Calculated properties

Ca4FeO5 (space group C2/m) by r²SCAN+U → formation energy -2.89 eV per atom
Li2PtSn (space group F-43m) by DFT (r2SCAN) → formation energy -0.69 eV per atom
CsNaS (space group P4/nmm) by r²SCAN+rVV10 → formation energy -1.32 eV per atom
MgGa2Te4 (space group P-42m) by r²SCAN+rVV10 → formation energy -0.55 eV per atom